Simulation summary

crystal; symmetry; method; result
PdAgCs2Cl5; P4/mmm; a calculation of effective masses (r2SCAN on HSE06's structure, without spin-orbit coupling); "effective hole mass m_h* along the direction of smallest mass 0.98 m0; largest principal effective mass of holes 1.62 m0; splitting between the top two valence bands at the VBM 0.27 eV; minimum energy separation to the next conduction band for states near the CBM 3.38 eV; smallest energy separation to the next band among states near the valence band maximum 0.09 eV; r2SCAN-calculated heaviest directional mass among electrons and holes 1.62 m0"
InLaBaTe3; Imm2; a calculation of effective masses (r2SCAN on HSE06's structure, without spin-orbit coupling); "effective hole mass m_h* along the direction of smallest mass 0.16 m0; largest principal effective mass of holes 1.51 m0; valence-band DOS effective mass 0.88 m0; minimum vertical separation between the two highest valence bands near the VBM 1.30 eV; smallest energy separation to the next band among states near the valence band maximum 1.19 eV"